DFT results

When Al5Pd4Ti (space group P4/mmm) (at 300 K) is calculated with r2SCAN (remark: metallic, and in good metals electrons carry most of the heat; the lattice part leaves out scattering by electrons, so may be too high), the lattice thermal conductivity is 3.9 W m-1 K-1, the κ_lat without phonon-isotope scattering is 4.0 W m-1 K-1, the κ_lat (grain size 100 nm) is 3.1 W m-1 K-1, the phonon thermal diffusivity is 1.5 mm²/s, the isochoric volumetric heat capacity is 2.60 MJ/(m³ K) and the anharmonic linewidth/frequency (heat-capacity-weighted, %) is 1.5.

We ran HSE06 on YRhTe (space group F-43m) and found that its calculated direct band gap is 0.89 eV.

We ran HSE06 on KAg2SbS3 (space group P-1) and found that its lattice parameter a is 6.841 angstrom, its unit-cell parameter b is 9.499 angstrom, its lattice constant c is 11.050 angstrom, its lattice angle α is 91.40 degrees, its interaxial angle β is 92.63 degrees and its angle between the a and b axes is 90.13 degrees.

When h-holmium manganite is calculated with r2SCAN+U (remark: 4f levels left out), the E_above_hull is 0.0 meV/atom, the density ρ is 7.25 g/cm3 and the net magnetic moment excluding 4f moments is 1.33 μB per formula unit.

When a Nb3Au(110) (Pm-3n)/ZnTiO3(10-14) (R-3) junction is calculated with r2SCAN+rVV10 (remark: this method failed a lab check: work of separation), the interfacial work of separation is 3.10 J m-2.

When SrRu2Sb2 (space group I4/mmm) is calculated with r2SCAN, the plasma energy is 3.42 eV, the root-mean-square Fermi velocity is 5.77 ×10⁵ m/s, the λ × ρ0 is 24.9 ×10⁻¹⁶ Ω m², the minimum plasma frequency is 2.99 eV, the largest intraband plasma frequency is 4.16 eV and the ρ × λ (best axis) is 18.6 ×10⁻¹⁶ Ω m².

When BaZn2P2 (space group I4/mmm) is calculated with r2SCAN, the magnitude of e²qQ/h at the Zn site is 0.919 MHz, the highest nuclear quadrupole resonance frequency of zinc is 0.276 MHz, the principal EFG component Vzz at the P site is -0.53 ×10²¹ V/m² and the (Vxx − Vyy)/Vzz at the P site is 0.00.

When Sn on the Ge site (SnGe) in Al2BaGe2 (space group I4/mmm) (1 in 10) is calculated with SOGGA, the density of states within about 0.4 eV of the Fermi energy is 0.256 states/eV per atom.

We ran r2SCAN on C54-titanium disilicide (+1.2% uniaxial strain along [001]) (remark: doubtful) and found that its E(ε) − E(0) is 2.274 meV/atom.

We ran r2SCAN+U on AlNiAgF6 (space group P-31c) (at 600 K) and found that its third- to second-order force ratio F3/F2 in percent at classical thermal displacements is 25, its percent of heat-carrying phonon scattering due to four-phonon processes is 26 and its percentage contribution of tunneling to thermal conductivity is 36.

We ran PBE0 on F on O's site next to a vacancy of Ge in rutile GeO2 (space group P42/mnm) (remark: F_O–v_Ge can rearrange into a lower defect) and found that its (2−/3−) charge transition level above the VBM is 2.18 eV.

We ran r2SCAN on IrTeSe2 (space group P1) and found that its average atomic basin volume of iridium from Bader analysis is 19.7 Å³, its average atomic basin volume of tellurium from Bader analysis is 27.9 Å³ and its average atomic basin volume of selenium from Bader analysis is 25.0 Å³.